Computed values

| formula | symmetry | system | method | remark | result |
|---|---|---|---|---|---|
| HfPt | P4/nmm | - | MACE-MPA-0 (machine-learned potential) | - | lowest optical phonon frequency at Γ (imaginary shown as negative) 64.42 cm-1 |
| silver dicyanamide | Pnma | +2% (001) biaxial strain, out-of-plane dimension fixed | r2SCAN | - | lowest optical phonon frequency at Γ (imaginary shown as negative) -36.61 cm-1; orientationally averaged electronic relative permittivity εr,∞ 3.330; long-wavelength refractive index n∞ averaged over polarisation directions 1.825 |
| FeAgO4 | I-4 | cell parameters taken from RuAgO4 | r2SCAN | doubtful: it relaxed to a cell whose proportions differ from the given one's by over 8% | lowest optical phonon frequency at Γ (imaginary shown as negative) 81.44 cm-1 |
| MgO2 | Immm | - | r2SCAN | - | lowest optical phonon frequency at Γ (imaginary shown as negative) 220.5 cm-1; orientationally averaged electronic relative permittivity εr,∞ 2.904; long-wavelength refractive index n∞ averaged over polarisation directions 1.704 |